DFT results

Calculations on yttrium vacancy hopping in VYO4 (space group I41/amd) (ion charge: 3, path: the easiest) with r²SCAN on a learned potential's paths yield an E_mig of 2.57 eV.

Calculations on NbPr3O4Cl6 (space group P63/m) with r2SCAN (remark: 4f levels left out) yield a hydrostatic pressure coefficient of the energy gap of 20.9 meV/GPa, a computed band gap volume deformation potential of -1.26 eV, a computed direct-gap volume deformation potential a_V of -1.32 eV and a bulk modulus (K) of 60.5 GPa.

Calculations on Ga2MgTeSe3 (space group P1) with r²SCAN+rVV10 and r²SCAN yield a frequency of the most intense Raman mode of 126 cm-1, a percentage of the total Raman spectral area in the strongest line of 39, an absolute Raman efficiency of the dominant peak of 2400 ×10⁻⁹ per cm per sr, a Raman efficiency (total) of 6100 ×10⁻⁹ per cm per sr and an average electronic dielectric constant of 6.39.

With r2SCAN, we obtain for Sn6Ir4Zr (space group I-42m) a principal EFG component V_zz at the Zr site of 5.63 ×10²¹ V/m², a η of the EFG at Zr of 0.00, a magnitude of the Zr quadrupole coupling constant of 23.9 MHz and a highest nuclear quadrupole resonance frequency of zirconium of 7.18 MHz.

Calculations on monolayer WS2 on NiTe2 with r²SCAN+rVV10 yield an unrelaxed work of adhesion of 0.299 J/m2, a monolayer–substrate separation of 3.487 Å, a WF of the contact of 4.665 eV and a vacuum level shift on adding the 2D layer of 0.011 eV.

With r2SCAN, we obtain for HfZrFeCo (space group F-43m) a Drude plasma energy ħΩ_p of 4.65 eV, a root mean square (RMS) electron velocity on the Fermi surface of 5.33 ×10⁵ m/s, a figure of merit ρ_0λ of 12.6 ×10⁻¹⁶ Ω m² and a spin polarization of the current of 46 %.

With r2SCAN, we obtain for PdRh3La2Sb4 (space group P-4m2) a principal EFG component V_zz at the La site of -1.32 ×10²¹ V/m², a η of the EFG at La of 0.60, a magnitude of the La quadrupole coupling constant of 6.57 MHz, a highest nuclear quadrupole resonance frequency of lanthanum of 1.35 MHz, a principal EFG component V_zz at the Pd site of 0.40 ×10²¹ V/m² and a η of the EFG at Pd of 0.00.

With r2SCAN, we obtain for Ga2Ag5Mg (space group I4/mmm) a spectral position of the reflectivity minimum of 440 nm and a reflectivity at the dip wavelength of 58 %.

With HSE06+SOC, we obtain for As2Se3 (space group C2/m) a S (undoped, 600 K) of -525 μV/K and a S (undoped, 900 K) of -352 μV/K.

Calculations on C5H9N2O8Y (space group C2221) with r2SCAN (remark: signs depend on the cell's orientation) yield a d14 coefficient for second-harmonic generation of -0.29 pm/V.

With r2SCAN, we obtain for Mn8La21C12Sb7 (space group Fm-3m) a bare intraband plasma frequency ħω_p of 1.11 eV, an energy of the lowest-lying plasmon of 12.67 eV, a solar absorptivity of the opaque material of 57 %, a visible light transmittance of a 10 nm film of 36 % and an average interband contribution to Im(ε) in the 800–2500 nm range of 20.

Calculations on Zn4Ca3Sr (space group P4/mmm) with r2SCAN yield an interband imaginary permittivity ε″ at 0.5 eV of 74, an interband imaginary permittivity ε″ at 0.75 eV of 21, an interband imaginary permittivity ε″ at 1 eV of 10, an interband imaginary permittivity ε″ at 1.25 eV of 6.6, an interband imaginary permittivity ε″ at 1.5 eV of 5.3 and an interband imaginary permittivity ε″ at 2 eV of 12.

With r²SCAN shifted to the HSE06 gap, we obtain for Np3YLi4S8 (space group R-3m) a RI at 589 nm (polarization ⊥ c) of 3.09 and a refractive index n_c at 589 nm of 2.48.

Calculations on Be3Al2Si6O18 (space group P6/mcc) with PBEsol yield an E_f of -2.9 eV atom⁻¹. In the lab, it shows a formation enthalpy of -9007 kJ/mol (beryl, 298 K).

Calculations on PdRhYSi2 (space group I-4m2) with r2SCAN yield a C_abs/V of a small sphere in water (400–700 nm) of 23 μm²/μm³ and a C_abs/V of a small sphere in water (700–1350 nm) of 4.7 μm²/μm³.

With r²SCAN+rVV10, we obtain for TcTlLiBr6 (space group P-31c) an electron effective mass in the ab plane of 4.8 mₑ and an electron effective mass along c of 6.7 mₑ.

With r2SCAN, we obtain for ZnPd4CaSb2 (space group R-3m) a C11 of 155 GPa, a C12 of 105 GPa, a C13 of 58.1 GPa, a C33 of 65.6 GPa, a C44 of 15.8 GPa and a C14 of -1.2 GPa.

Calculations on electrons in the conduction band of LiCsSO4 (space group Pnma) with HSE06+SOC yield a maximum power factor divided by relaxation time at 300 K of 3.0 ×10¹⁰ W/(m K² s), a maximum power factor divided by relaxation time at 600 K of 8.1 ×10¹⁰ W/(m K² s) and a maximum power factor divided by relaxation time at 900 K of 15 ×10¹⁰ W/(m K² s).

Calculations on elpasolite EuLiCs2Cl6 with r²SCAN+rVV10 yield a m(Eu) of 6.12 μB and a m(Cl) of -0.03 μB.

With r²SCAN+rVV10, we obtain for InPSe2S2 (space group C2) a hydrostatic pressure coefficient of the energy gap of -89.5 meV/GPa, a computed band gap volume deformation potential of 2.16 eV, a computed direct-gap volume deformation potential a_V of 0.18 eV and a bulk modulus (K) of 24.1 GPa.

Calculations on the Ge 3d core level of Ba5Ge3F (space group I4/mcm) (reference: germanium, in space group 227) with r2SCAN yield a Fermi-referenced E_B of 27.65 eV, a XPS binding energy shift of -1.71 eV, a core-level binding energy shift due to initial-state effects of -1.31 eV and a screening contribution to the core-level shift of -0.40 eV.

With r2SCAN, we obtain for Ti3FeRh2 (space group Cmmm) a reflectance at a wavelength of 450 nm of 47 %, a reflectance at a wavelength of 550 nm of 52 %, a reflectance at a wavelength of 633 nm of 55 % and a reflectance at a wavelength of 650 nm of 55 %.

Calculations on MoSrBa2O6 (space group P21/c) with r2SCAN yield a magnitude of the Sr quadrupole coupling constant of 13.8 MHz, a highest nuclear quadrupole resonance frequency of strontium of 2.21 MHz, a principal EFG component V_zz at the Mo site of 0.90 ×10²¹ V/m², a η of the EFG at Mo of 0.81, a magnitude of the Mo quadrupole coupling constant of 0.479 MHz and a highest nuclear quadrupole resonance frequency of molybdenum of 0.131 MHz.

With r²SCAN+rVV10 with HSE06 band edges, we obtain for a fluorine vacancy in C13H8AgF3N2O3S2 (space group P-1) (2i site at (0.33, 0.92, 0.91), in equilibrium with the host's decomposition products) a defect formation energy at the valence band maximum (q = +1) of 1.53 eV, a defect formation energy at the valence band maximum (q = 0) of 1.40 eV and a defect formation energy at the valence band maximum (q = -1) of 4.33 eV.